Simulation summary

r2SCAN with HSE06 band edges predicts that the V_Sr defect in orthorhombic Y2SrO4 (space group Cmcm) (remark: further charges may be stable) has an emission bandwidth at 300 K for electron capture by a center of charge -1 of 0.65 eV.

r2SCAN+rVV10 with HSE06 band edges predicts that Cl vacancy in alpha-BeCl2 (space group Ibam) has a FWHM at 300 K of the luminescence from hole capture by a centre of charge 0 of 0.88 eV.

r2SCAN with HSE06 band edges predicts that the Mg_i defect in cubic Mg2SiO4 (space group Fd-3m) (remark: further charges may be stable) has a FWHM at 300 K of the luminescence from hole capture by a centre of charge +1 of 1.07 eV.

HSE06 predicts that interstitial Au in beta-Si3N4 (space group P63/m) has a FWHM at 300 K of the luminescence from hole capture by a centre of charge 0 of 0.62 eV.

r2SCAN with HSE06 band edges gives Al vacancy in MgAl2TiO6 (space group R3) (site 3a at 0 0 0.71) (remark: further charges may be stable) an emission bandwidth at 300 K for electron capture by a center of charge -2 of 0.75 eV.

HSE06 gives the Al_Li defect in ferroelectric NbLiO3 (space group R3c) (remark: further charges may be stable) a FWHM at 300 K of the luminescence from hole capture by a centre of charge +1 of 0.60 eV.

r2SCAN with HSE06 band edges gives C on P's site in hexagonal Li3P (space group P63/mmc) a FWHM at 300 K of the luminescence from hole capture by a centre of charge -1 of 0.34 eV.

r2SCAN with HSE06 band edges gives the V_H defect in hexagonal PdBaNaH3 (space group P6_3/mmc) a FWHM at 300 K of the luminescence from hole capture by a centre of charge 0 of 0.43 eV.

r2SCAN with HSE06 band edges predicts that the F_O defect in hexagonal Ca3SbBO3 (space group P6_3/mmc) (remark: further charges may be stable) has a FWHM at 300 K of the luminescence from hole capture by a centre of charge -1 of 0.62 eV.

r2SCAN with HSE06 band edges predicts that the V_Mg defect in monoclinic Mg2Ge3O8 (space group C2/m) has an emission bandwidth at 300 K for electron capture by a center of charge -1 of 0.74 eV.

r2SCAN with HSE06 band edges gives the V_C defect in monoclinic Mg2C3 (space group C2/m) (on the 2a site, fractional coordinates 0, 0, 0) (remark: further charges may be stable) a FWHM at 300 K of the luminescence from hole capture by a centre of charge +1 of 0.57 eV.